1. YFO (space group Pm-3m, No. 221): PBE+U (remark: another spin order may be lower) net magnetic moment 4.99 μB per formula unit